Formula & Symmetry & Theory & Remark & Result \\
\hline
In3AlP2Sb2 & Cm & DFT (PBEsol) & - & conventional cell volume 905.3 Å³; number of formula units Z 4 \\
Sr2IrPdN2 & Pmmm & MACE-MPA-0 (machine-learned potential) & - & unit-cell volume (6 atoms) 114.5 Å³ \\
RbBaBO3 & C2/m & SevenNet-0 (machine-learned potential) & - & unit cell volume 413.1 Å³; number of formula units Z 4; volume per atom 17.21 Å³ \\
BaTaAg & P-4m2 & r2SCAN meta-GGA & - & unit cell volume (78 atoms) 2344 Å³; volume per atom 30.05 Å³ \\
Ba2Mn3CuSb4 & I-42d & DFT (PBE) & - & cell volume V 1062 Å³; number of atoms in the cell 40 \\
CrSbTe & Pmn21 & r2SCAN+rVV10 & - & unit cell volume (Z = 2) 149.7 Å³ \\
Cr2Au3Cu & P4/mmm & DFT (PBEsol) & not the ground state & cell volume (6 atoms) 91.69 Å³; volume per atom 15.28 Å³ \\
YGa3O6 & R3 & SevenNet-l3i5 (machine-learned potential) & - & unit cell volume (hexagonal axes, Z = 3) 333.7 Å³ \\